Calculated properties

| Compound | Symmetry | Case | Theory | Remark | Result |
|---|---|---|---|---|---|
| NbCo2Cu3Al2 | P3m1 | keeping the NbIr2Cu3Al2 lattice | DFT-PBEsol | - | theoretical band gap E_g 0.00 eV |
| olivine lithium iron phosphate | - | - | r²SCAN+U | - | electron effective mass along the c axis 14 m_e |
| AgGaSeS | Cc | - | DFT-r2SCAN | - | zz component of the Ag electric-field-gradient tensor in its principal axis system 6.07 ×10²¹ V/m²; EFG asymmetry (Ag) 0.15; zz component of the Ga electric-field-gradient tensor in its principal axis system -0.25 ×10²¹ V/m²; EFG asymmetry (Ga) 0.99; Ga quadrupolar coupling magnitude 1.04 MHz; maximum gallium nuclear quadrupole resonance (NQR) frequency 0.599 MHz |
| (0001)-oriented MgMoN2 surface | P6_3/mmc | half a plane of Mg termination above N, from the bulk band edges | DFT-r2SCAN | - | surface ionisation energy 2.73 eV |
| TiSb2(112) grown on ZnF2(101) | - | - | r²SCAN+rVV10 | this method failed a lab check: work of separation | work of separation 0.896 J/m2 |
| CsKTiS3 | C2/c | - | r²SCAN+rVV10 | - | mean atomic volume 28.6 Å3/atom |
| BiInTeS2 | P2_1/m | S-on-Te antisite | r²SCAN+rVV10 with HSE06 band edges | further charges may be stable | (+2/0) charge transition level above the VBM 0.39 eV; (+2/0) charge transition level below the CBM 1.22 eV |
| FeInIrS5 | C2/m | - | r²SCAN+rVV10 | - | mean atomic volume 19.6 Å3/atom |